RbCd4P3 in P4/mmm, tetragonal was studied in DFT-HSE06, where its calculated band-gap energy equals 1.06 eV.
Nb2Sb3O8(BO3) in P-1, triclinic was studied in DFT-HSE06, where its calculated band-gap energy equals 3.47 eV.
nickel(IV) oxide in R-3m, rhombohedral was studied in r²SCAN+rVV10, where its calculated band-gap energy equals 1.33 eV.
Within HSE06+D3, Ca2BrF2 in P4/nmm is found to have a calculated band-gap energy of 0.00 eV.
W3Re2 in R-3m, rhombohedral was studied in DFT-PBE, where its calculated band-gap energy equals 0.00 eV.
Within DFT-r2SCAN, BaTeF6 in R-3m, rhombohedral is found to have a calculated band-gap energy of 4.25 eV.
K2Pt in Fm-3m was studied in DFT-PBE, where its calculated band-gap energy equals 1.46 eV.
zinc blende cadmium(II) selenide was studied in PBEsol+D3(BJ), where its calculated band-gap energy equals 0.44 eV. Experimentally, it has a band gap of 1.7 eV (zincblende, 300 K).
Within GW (G0W0@PBE), anatase (titania) is found to have a calculated band-gap energy of 3.58 eV. Experimentally, it has a band gap of 3.2 eV (anatase, bulk).
TiSSe in P3m1, trigonal (lattice fixed to that of SnSSe) was studied in DFT-r2SCAN, where its calculated band-gap energy equals 0.40 eV.
zinc blende ZnSe in F-43m, cubic was studied in GW (G0W0@PBE), where its calculated band-gap energy equals 2.36 eV. When it is measured, the band gap is 2.82 eV (zincblende, 0 K).
Within r²SCANh, BiTh2ON in P42/mmc, tetragonal is found to have a calculated band-gap energy of 1.05 eV.